First-principles data

- Sc7As3 (P63mc): r2SCAN meta-GGA Bader partial charge averaged over Sc sites 0.93 e, Bader partial charge averaged over As sites -2.17 e
- PbSi2Ge3 (C2221): r2SCAN meta-GGA average volume per atom 24 Å³ per atom
- LaYSbO2 (I4mm, no. 107): r2SCAN meta-GGA electric field gradient Vzz at La 0.76 ×10²¹ V/m², asymmetry parameter η of the La EFG tensor 0.00, La NQCC (absolute value) 3.77 MHz, highest nuclear quadrupole resonance frequency of lanthanum 0.808 MHz, electric field gradient Vzz at Y 7.10 ×10²¹ V/m², asymmetry parameter η of the Y EFG tensor 0.00
- Al0.6Si0.4O1.504N0.131 glass: r2SCAN+rVV10 (remark: a learned potential made the glass; this method failed its lab check; its conductivities tend to be low) κAF at 100 K 0.495 W/m·K, κAF at 150 K 0.753 W/m·K, κAF at 200 K 0.944 W/m·K, κAF at 250 K 1.08 W/m·K, κAF at 400 K 1.33 W/m·K, κAF at 500 K 1.41 W/m·K
- BaHf2O5 (barium hafnium oxide) (C2/m, no. 12), point defect V_Ba, Wyck. 2a, frac. coords. 0 0 0: r2SCAN with HSE06 band edges PL band width W(300 K) for electron capture by the -1 state 0.66 eV
- 91.3SiO2·8.7La2O3 glass: r2SCAN meta-GGA (remark: a learned potential made the glass) ΔE_form -3.023 eV per atom
- Np (P4/nmm), +3.6% biaxial strain in the (001) plane, other dimensions held: r2SCAN meta-GGA nearest-neighbor distance averaged over all atoms 2.581 Å, shortest Np–X distance (X in the first shell) 2.581 Å, longest Np bond length in the first coordination shell 2.581 Å
- CaMg5S6 (calcium magnesium sulfide) (C2/m, no. 12): r2SCAN meta-GGA specific heat at constant volume at 298 K 0.765 kJ/(kg K)